{"compound": "YScV2O8", "space_group": "I-4, No. 82", "system": "+1.5% (001) biaxial strain", "method": "MS-PBEl", "E_strained − E_unstrained [meV atom⁻¹]": 3.827, "mean biaxial stress (tension positive) [GPa]": 3.836}
{"compound": "Ti2MnFe3", "space_group": "P63/mmc", "method": "r²SCAN + SOC", "MAE density [MJ/m³]": 0.78, "magnetocrystalline anisotropy (MCA) [meV per magnetic atom]": 0.098, "anisotropy field [T]": 1.9, "magnetic hardness parameter √(K/(μ₀M_s²))": 0.99, "theoretical (BH)_max [kJ/m³]": 199, "spin-only magnetisation [T]": 1.00}
{"compound": "tetragonal spinel CuRh2O4", "method": "r²SCAN", "d(log moment)/d(log volume)": 0.00, "bulk modulus of elasticity [GPa]": 163}
{"compound": "Sc2Mg7", "space_group": "P-31m, No. 162", "method": "r²SCAN", "d(log moment)/d(log volume)": 1.70, "bulk modulus of elasticity [GPa]": 42.1}
{"compound": "Mo2SeS3", "space_group": "P3m1", "system": "S on Mo's site, site 1a at 0 0 0, in the growth that favours it most", "method": "r²SCAN+rVV10 with HSE06 band edges", "remark": "further charges may be stable", "energy of defect formation with the Fermi level at the gap centre [eV]": 4.25}
{"compound": "WC-type NbN", "system": "shear strain of +1.5% between the [11-20] and [1-100] directions", "method": "r²SCAN", "lowest zone-center optical phonon frequency (negative if imaginary) [1/cm]": 518.5}
{"compound": "Cs2LiCl3", "space_group": "Cmcm, No. 63", "method": "r²SCAN", "net spin moment [μ_B/atom]": 0.00}
{"compound": "Rb3Ho(PO4)2", "space_group": "P-3m1, No. 164", "method": "r²SCAN", "formation enthalpy [eV per atom]": -2.81}
{"compound": "WPd3", "space_group": "Pmmn, No. 59", "method": "r²SCAN", "⟨V_Bader⟩(W) [Å^3]": 14.0, "⟨V_Bader⟩(Pd) [Å^3]": 15.1}
{"compound": "In4GaSb5", "space_group": "Imm2, No. 44", "system": "-1.2% (001) biaxial strain", "method": "PET-OMAD-S (machine-learned potential)", "lowest zone-center optical phonon frequency (negative if imaginary) [1/cm]": 36.12}
{"compound": "V3As2Se3", "space_group": "P21/m", "method": "HSE06+D3", "theoretical energy gap [eV]": 0.00}
{"compound": "AgVOF4", "space_group": "P21/c", "method": "r²SCAN", "second-order elastic constant C11 [GPa]": 46.7, "second-order elastic constant C12 [GPa]": 24.8, "second-order elastic constant C13 [GPa]": 15.6, "second-order elastic constant C22 [GPa]": 45.8, "second-order elastic constant C23 [GPa]": 19.4, "second-order elastic constant C33 [GPa]": 43.7}
{"compound": "K3BN2", "space_group": "R-3c, No. 167", "method": "r²SCAN shifted to the HSE06 gap", "n(0)": 1.79, "electronic part of the relative permittivity (ε_el)": 3.19, "n at 589 nm": 1.84, "long-wavelength refractive-index anisotropy": 0.168, "birefringence value (Δn) at λ = 589 nm": 0.185, "Abbe number V_d": 21}
{"compound": "W4RuRhAg2", "space_group": "P4/mmm, No. 123", "system": "superlattice with 1/1 periodicity", "method": "rVV10", "N(E) within ~0.4 eV of E_F [states/eV per atom]": 0.786}
{"compound": "Pm-3m Ni3Ge(111) on P63/mmc BN(0001)", "method": "r²SCAN+rVV10", "shortest interatomic distance across the interface [angstrom]": 3.18, "dipole potential step across the interface [eV]": 1.04}
{"compound": "HfGe2O6", "space_group": "C2/c", "system": "(110) surface, ending in GeO2 over O", "method": "r²SCAN", "E − E_VBM of occupied surface states [eV]": 0.29, "unoccupied surface-state depth (E_c − E_ss) [eV]": 0.44, "scalar surface stress ½ Tr f (positive if tensile) [N/m]": 1.6}
{"compound": "cubic Li2O (111) grown on trigonal BaMg2Bi2 (0001), coincidence cell 2", "method": "r²SCAN+rVV10", "work of interfacial separation [J m-2]": 0.629, "shortest interatomic distance across the interface [angstrom]": 2.08, "dipole potential step across the interface [eV]": -1.94}
{"compound": "Y3RuCu2", "space_group": "P4/mmm, No. 123", "method": "r²SCAN", "second-order elastic constant C11 [GPa]": 154, "second-order elastic constant C12 [GPa]": 54.7, "second-order elastic constant C13 [GPa]": 53.7, "second-order elastic constant C33 [GPa]": 139, "second-order elastic constant C44 [GPa]": 38.1, "second-order elastic constant C66 [GPa]": 35.2}
{"compound": "Y3Pd2Ga9", "space_group": "Immm, No. 71", "method": "r²SCAN", "real part of the dielectric function at 633 nm": 0.63, "imaginary part of the relative permittivity at 633 nm": 34}
{"compound": "Ba2NiZrS5", "space_group": "Cmc2_1, No. 36", "method": "r²SCAN+rVV10 shifted to the HSE06 gap", "n(0)": 2.55, "electronic part of the relative permittivity (ε_el)": 6.51, "n at 589 nm": 2.89, "long-wavelength refractive-index anisotropy": 0.311, "birefringence value (Δn) at λ = 589 nm": 0.507, "optical absorption edge at 1 μm⁻¹ (direct transitions only) [eV]": 1.55}
{"compound": "Cs2Te2", "space_group": "Pbam", "system": "I on Te's site, in the growth that favours it most", "method": "r²SCAN+rVV10 with HSE06 band edges", "formation energy (charge +1, Fermi level at VBM) [eV]": 0.37, "formation energy (charge 0, Fermi level at VBM) [eV]": 0.95, "formation energy (charge -1, Fermi level at VBM) [eV]": 1.85}
{"compound": "Cs4CaMg3F12", "space_group": "R-3m", "method": "r²SCAN", "distance between the nearest magnesium and fluorine atoms [angstrom]": 1.98, "distance between the nearest calcium and fluorine atoms [angstrom]": 2.28, "distance between the nearest cesium and fluorine atoms [angstrom]": 3.04}
{"compound": "TlPt2Se3", "space_group": "P-3m1, No. 164", "system": "inner-shell 3d electrons of Se atoms, reference: 2H-NbSe2, in space group 194", "method": "r²SCAN", "core-electron binding energy (CEBE) measured from the VB top [eV]": 54.01, "core-level shift [eV]": 0.91, "ΔBE (initial-state contribution) [eV]": 0.79, "core-hole screening contribution to the binding energy shift [eV]": 0.11}
{"compound": "VSiTe", "space_group": "P4/nmm, No. 129", "system": "two-dimensional (2D) nanosheet, layer count 1", "method": "rMS-RPBEl", "remark": "doubtful: it includes the strain energy of another functional's geometry", "formation enthalpy [eV per atom]": -0.33}
{"compound": "Cs2CeCl5", "space_group": "Pnma, No. 62", "method": "r²SCAN+U", "energy above the ground-state hull [meV atom⁻¹]": 0.0, "crystallographic density D_x [g/cm^3]": 3.55}
{"compound": "VO", "space_group": "Pmmn, No. 59", "method": "r²SCAN+U", "net spin moment [μ_B/atom]": 0.00}
{"compound": "Mn3Ga2O8", "space_group": "C2/m, No. 12", "method": "r²SCAN+U", "percentage change in lattice constant a for a volume change of 1%": 0.38, "relative change in lattice constant b (%) for a volume expansion of 1%": 0.15, "percent change in lattice parameter c per 1% change in volume": 0.46}
{"compound": "Se2S", "space_group": "C2, No. 5", "system": "point defect O_S", "method": "r²SCAN+rVV10 with HSE06 band edges", "zero-phonon line energy E_ZPL for capture of a hole by the defect with charge -1 [eV]": 1.57, "Franck–Condon shift for hole capture at charge -1 [eV]": 0.75, "mean phonon energy ħω for hole capture at q = -1 [meV]": 13, "lower bound on the Huang–Rhys factor S for hole capture in charge state -1": 59.3, "crossing-point barrier for nonradiative multiphonon hole capture by the center in charge state -1 [eV]": 0.22, "luminescence band maximum for radiative capture of a hole by the defect with charge -1 [eV]": 0.82}
{"compound": "Ti2(PO4)3", "space_group": "R-3c", "method": "r²SCAN", "average partial charge on titanium by Bader partitioning [e]": 2.49, "average partial charge on phosphorus by Bader partitioning [e]": 3.92, "average partial charge on oxygen by Bader partitioning [e]": -1.39}
{"compound": "Fe5Co3", "space_group": "R-3m, No. 166", "method": "r²SCAN", "number of electrons in occupied 3d states per Fe atom": 6.7, "centroid of the occupied Fe 3d PDOS (E_F = 0) [eV]": -2.85, "number of electrons in occupied 3d states per Co atom": 7.8, "centroid of the occupied Co 3d PDOS (E_F = 0) [eV]": -2.68}
{"compound": "monetite (CaHPO4)", "space_group": "P1, No. 1", "system": "positive charge carriers (holes)", "method": "r²SCAN + SOC", "remark": "The holes are so heavy that they may hop rather than move in bands, which the calculation assumes", "maximum S²σ/τ at room temperature [×10¹⁰ W/(m K² s)]": 3.5, "maximum S²σ/τ at 600 K [×10¹⁰ W/(m K² s)]": 3.0, "maximum S²σ/τ at 900 K [×10¹⁰ W/(m K² s)]": 3.4}
{"compound": "MoPtAl2", "space_group": "P4/mmm, No. 123", "system": "-2% (001) biaxial strain", "method": "rSCAN", "atomic volume [Å³ per atom]": 14.5}